Calculated properties

| Compound | Symmetry | Theory | Result |
|---|---|---|---|
| Zr₂Ge | I4/mcm, no. 140 | DFT (LDA) | unit cell volume (12 atoms) 227.3 Å³ |
| InBN₂ | P3m1, no. 156 | MACE-MPA-0 (machine-learned potential) | unit cell volume (16 atoms) 168.0 Å³ |